| Crystal | Space group | Functional | Electronic dielectric constant | Real part of the refractive index | Optical anisotropy Δn | Normal-incidence reflectivity from ε∞ | Electronic polarizability volume [Å³ per formula unit] |
|---|---|---|---|---|---|---|---|
| HgBeTe2 | Pna21 | HSE06 | 8.60 | 2.93 | 0.114 | 0.241 | 19.0 |
| ErOF | R-3m | HSE06 | 3.10 | 1.76 | 0.051 | 0.076 | 3.71 |